First-principles data

With r2SCAN+rVV10 with HSE06 band edges, we obtain for the N_Se defect in ScSiSe3 [No. 148] (remark: further charges may be stable) a (−1/+1) defect level above the top of the valence band of 0.85 eV and a (−1/+1) defect level below the bottom of the conduction band of 1.18 eV. With r²SCAN, we obtain for BaCa2LaRu [P4/mmm] an abs(CQ) for Ca of 4.88 MHz, a maximum calcium nuclear quadrupole resonance (NQR) frequency of 1.04 MHz, a principal EFG component Vzz at the La site of 18.8 ×10²¹ V/m², an EFG asymmetry parameter η at the La site of 0.00, an abs(CQ) for La of 93.6 MHz and a maximum lanthanum nuclear quadrupole resonance (NQR) frequency of 20.0 MHz. With mBEEF, we obtain for Al5Ni2PtCo2 [No. 99] a cell volume per atom of 11.9 Å³/atom. Calculations on the H_i–Na_Zn complex in zinc-blende ZnS [No. 216] with r²SCAN yield a metastable (−2/−1) defect level above the top of the valence band of 1.53 eV.